DFT (r2SCAN) run on tetragonal Li2BeCl4 (lithium beryllium chloride) (I-42m, no. 121) finished: net magnetic moment μ = 0.0 μB per atom
DFT (r2SCAN) run on TiMoAs2 (P21/m) finished: net magnetic moment μ = 0.0 μB per atom
r²SCAN+U run on rhombohedral Mn2AlIrO6 (manganese aluminum iridium oxide) (R3, no. 146) finished: net magnetic moment μ = 0.8 μB per atom
hybrid DFT (HSE06) run on rhombohedral ordered Na0.5Li0.5AlO2 (R-3m, no. 166) finished: net magnetic moment μ = 0.0 μB per atom
r²SCAN+U run on AgNiF3 (C2/m) finished: net magnetic moment μ = 0.0 μB per atom
DFT (r2SCAN) run on monoclinic AcSI (P21/c, no. 14) finished: net magnetic moment μ = 0.0 μB per atom
DFT (r2SCAN) run on cubic NaSrTlSn intermetallic (F-43m, no. 216) finished: net magnetic moment μ = 0.0 μB per atom
DFT (r2SCAN) run on fcc Ga finished: net magnetic moment μ = 0.0 μB per atom
r²SCAN+rVV10 run on trirutile MgSb2O6 finished: net magnetic moment μ = 0.0 μB per atom
DFT (PBE) run on hexagonal ErRuSn intermetallic (P-62m, no. 189) (remark: 4f moments left out) finished: net magnetic moment μ = 0.0 μB per atom
DFT (r2SCAN) run on Rb4Au2O (I4/mmm) finished: net magnetic moment μ = 0.0 μB per atom
r²SCAN+rVV10 run on tetragonal RbZn2Sb2 (rubidium zinc antimonide) (I4/mmm, no. 139) finished: net magnetic moment μ = 0.0 μB per atom
r²SCAN+rVV10 run on Ag2S3O10 (C2) finished: net magnetic moment μ = 0.0 μB per atom
DFT (r2SCAN) run on trigonal AgPbSI (P3m1, no. 156) finished: net magnetic moment μ = 0.0 μB per atom
DFT (r2SCAN) run on monoclinic Cr3O4(OH)2 (C2/m, no. 12) finished: net magnetic moment μ = 0.7 μB per atom
DFT (r2SCAN) run on Cu3Ni4O7 (R3) finished: net magnetic moment μ = 0.0 μB per atom